[DFT-PBEsol] Mg1 O4 Pb3 in P4/mmm, #123: cell volume V = 134.4 Å³, number of formula units Z = 1
[DFT-r2SCAN] N4 Sc1 Ti3 in Pm-3m, #221: cell volume V (Z = 1) = 79.12 Å³, volume per atom = 9.890 Å³
[DFT-r2SCAN] wurtz-stannite Ag2HgGeS4: cell volume V = 370.0 Å³, number of atoms in the cell = 16
[r²SCAN+rVV10] C6H15ClN2O in P2_1, #4: cell volume V = 438.0 Å³, number of formula units Z = 2
[rVV10] Hf3 S5 Te1 in P31m, #157: cell volume V = 223.0 Å³, number of atoms in the cell = 9
[DFT-r2SCAN] Ag2 Bi1 Co1 in Fm-3m, #225: cell volume V = 314.2 Å³, number of atoms in the cell = 16
[DFT-PBEsol] Na1 Sb1 Te2 in R-3m, #166: cell volume V (hexagonal axes, Z = 3) = 370.6 Å³
[DFT-r2SCAN] Pm1 Sn3 U1 in Immm, #71: cell volume V (Z = 4) = 553.6 Å³
[DFT-r2SCAN] Fe1 O3 Pt1 in Cmmm, #65: cell volume V (Z = 4) = 217.7 Å³
[DFT (LDA)] CdS in P3m1: cell volume V (Z = 8) = 385.4 Å³
[DFT-HSE06] Pb4 S5 Sn1 in I4/m, #87: cell volume V = 523.8 Å³, number of atoms in the cell = 20
[DFT-r2SCAN] CaPtSb2 in P4/nmm: cell volume V = 197.3 Å³, number of formula units Z = 2, volume per atom = 24.66 Å³
[DFT-r2SCAN] Al2 N5 Sc2 Y1 in R3m, #160: cell volume V (hexagonal axes, 30 atoms) = 323.7 Å³, volume per atom = 10.79 Å³
[DFT-r2SCAN] K1 O6 Se2 Tl3 in C2/m, #12: cell volume V (Z = 2) = 475.2 Å³, volume per atom = 19.80 Å³
[DFT (LDA)] zinc-blende GaBi in F-43m: cell volume V = 244.4 Å³, number of formula units Z = 4, volume per atom = 30.54 Å³
[PET-OMat-S (machine-learned potential)] Be1 Mg2 S2 Te1 in Cmc2_1, #36: cell volume V = 549.8 Å³, number of formula units Z = 4, volume per atom = 22.91 Å³
[DFT-r2SCAN] Co1 Hf1 In1 Ni1 in F-43m, #216: cell volume V (16 atoms) = 245.1 Å³
[DFT-r2SCAN] Ir1 Ta3 in Pm-3n, #223: cell volume V = 135.8 Å³, number of atoms in the cell = 8
[revPBE] pyrite-type nickel diselenide in Pa-3, #205: cell volume V (12 atoms) = 215.4 Å³
[DFT-HSE06] Ag1 Ba1 O1 S1 in C2/m, #12: cell volume V (16 atoms) = 341.1 Å³
[DFT-r2SCAN] Hf2Pd2Au in Cmcm: cell volume V (20 atoms) = 356.0 Å³, volume per atom = 17.80 Å³
[DFT-r2SCAN] Hf1 N1 Zn1 in Pc, #7: cell volume V = 1003 Å³, number of atoms in the cell = 78
[DFT-PBEsol] UMn2 in Imma: cell volume V (12 atoms) = 163.7 Å³
[DFT-PBEsol] indium(I) iodide (InI) in Cmcm, #63: cell volume V = 277.0 Å³, number of formula units Z = 4, volume per atom = 34.62 Å³